DFT results

LDA predicts that In<sub>2</sub>AlNSb<sub>2</sub> (I-4m2) has a lowest optical phonon at the zone centre (negative if imaginary) of 33.73 cm⁻¹.
r2SCAN with HSE06 band edges predicts that Sb<sub>Sn</sub> in stannite-type Cu<sub>2</sub>MgSnS<sub>4</sub> has a zero phonon line (hole capture at charge 0) of 0.79 eV, a relaxation energy (hole capture at charge 0) of 0.17 eV, a mean phonon energy (hole capture at charge 0) of 32 meV, a lower bound on the Huang Rhys factor (hole capture at charge 0) of 5.1, a classical barrier to nonradiative capture (hole capture at charge 0) of 0.58 eV and an emission peak if radiative (hole capture at charge 0) of 0.62 eV.
r2SCAN+rVV10 gives La<sub>2</sub>NTe (Cccm) an electrons per atom (filled shells, La 5d) of 1.7, a band centre from the valence band top (filled shells, La 5d) of -2.88 eV, an electrons per atom (filled shells, La 4f) of 0.2, a band centre from the valence band top (filled shells, La 4f) of -2.51 eV, an electrons per atom (filled shells, N 2p) of 3.7 and a band centre from the valence band top (filled shells, N 2p) of -2.96 eV.
r²SCAN gives Pd15P2 (R-3) a colour CIELAB (L*) of 82, a colour CIELAB (a*) of 1, a colour CIELAB (b*) of 5 and a colour CIELAB (C*) of 5.
r²SCAN predicts that the (0 0 1) Mg<sub>2</sub>HgZn<sub>2</sub>Se<sub>5</sub> surface (I-4m2) has a surface energy of 0.23 J/m².
r²SCAN predicts that L12 Pd<sub>3</sub>Pt (Pm-3m) has a theoretical band gap of 0.00 eV.
HSE06 predicts that K<sub>2</sub>BaUF<sub>8</sub> (I-4m2) has a theoretical band gap of 3.46 eV.
r2SCAN+DMFT at 600 K with a fixed double counting gives ZrNbFe<sub>2</sub>Co<sub>2</sub>Ga<sub>2</sub> (P-4m2) (double counting: fixed, bands: r2scan, kelvin: 600) a magnetic ions' share of the states at the poorer edge of the gap by DMFT, taken as 0 if there is no gap or a wide band sets it of 0.00 %.
r²SCAN gives CaLaCuGe (F-43m) a mean Bader charge (Ca) of 1.34 e, a mean Bader charge (La) of 1.34 e, a mean Bader charge (Cu) of -0.96 e and a mean Bader charge (Ge) of -1.72 e.
r2SCAN+rVV10 and r2SCAN gives Ag<sub>2</sub>CdSiTe<sub>2</sub>Se<sub>2</sub> (Fmm2) an electron Frohlich coupling of 0.275, an electron polaron binding of 5.5 meV, an electron polaron mass of 0.11 m_e, a hole Frohlich coupling of 0.701, a hole polaron binding of 14 meV and a hole polaron mass of 0.62 m_e.
r2SCAN+rVV10 predicts that C<sub>2</sub>H<sub>6</sub>N<sub>4</sub>NaO<sub>4</sub>P (C2/c) has a mean phonon frequency (Na) of 207 cm-1, a mean phonon frequency (C) of 1002 cm-1, a mean phonon frequency (P) of 610 cm-1, a mean phonon frequency (O) of 497 cm-1, a mean phonon frequency (N) of 684 cm-1 and a mean phonon frequency (H) of 1719 cm-1.
r2SCAN+rVV10 gives non-crystalline germanium-antimony-selenium (38 at.% Ge, 25 at.% Sb and 37 at.% Se) (remark: a learned potential made the glass) a density of 5.233 g/cm³, a Young's modulus of 34.133 GPa, a mean coordination of 3.100, a mean bond length of 2.582 Å and a formation energy of -0.038 eV/atom.
OFR2 predicts that alpha-Sm (R-3m) (remark: 4f moments left out) has a net moment of 0.00 μB per atom.
r²SCAN predicts that K<sub>3</sub>TbDy<sub>2</sub>O<sub>6</sub> (C2/m) has a mean electron mass of 0.67 electron masses.
r²SCAN gives Pb<sub>2</sub>HgS<sub>2</sub>Cl<sub>2</sub> (C2/m) (biaxially strained by +2% in the (001) plane) a volume of 30.6 Å³ per atom.
r²SCAN predicts that HfCoGe<sub>2</sub> (P4/nmm) has a states at the Fermi level of 0.40 per eV per atom.
GGA-PBEsol predicts that Fe2Co3Cu3 (P-4m2) (+2% uniaxial strain along [110]) has a net moment of 1.27 μB per atom.
LDA gives Li<sub>2</sub>InAsS<sub>4</sub> (I-42m) a volume of 19.7 Å³ per atom.
r2SCAN with spin–orbit coupling predicts that electrons in Bi2P4O13 (C2/c) has a Seebeck coefficient at 600 K (doping 1e+18 per cm³) of -719 μV/K, a Seebeck coefficient at 600 K (doping 1e+19 per cm³) of -521 μV/K, a Seebeck coefficient at 600 K (doping 1e+20 per cm³) of -322 μV/K and a Seebeck coefficient at 600 K (doping 1e+21 per cm³) of -125 μV/K.
r2SCAN+U gives La<sub>2</sub>NiRhO<sub>6</sub> (C2/m) an elastic constant (C44) of 44.2 GPa, an elastic constant (C55) of 75.4 GPa, an elastic constant (C66) of 41.3 GPa, an elastic constant (C15) of -16.6 GPa, an elastic constant (C25) of -22.4 GPa and an elastic constant (C35) of -15.2 GPa.
r²SCAN gives LiBaPuO5 (C2/c) an electron density of states mass of 7.9 m_e, an effective density of conduction states at 300 K of 5.5e+20 per cm³, a distance to the next conduction band of its spin of 0.02 eV, a hole mass of 2.4 m_e, a hole density of states mass of 2.9 m_e and an effective density of valence states at 300 K of 1.3e+20 per cm³.
r2SCAN with HSE06's shift gives non-crystalline Zn-Ga-Sn-O (cation ratio Zn:Ga:Sn = 69:20:11) (remark: a learned potential made the glass) a refractive index at 633 nm of 2.030.
r2SCAN with HSE06 band edges gives a-ZrO<sub>2</sub> with a largely disordered AlY metal gate (remark: a learned potential made the glass; doubtful) a hole barrier of 4.297 eV.
r²SCAN gives Fe<sub>3</sub>NiPt<sub>6</sub> (P2<sub>1</sub>/m) a magnetisation of 1.10 T and a spin polarisation at Fermi level of -49 %.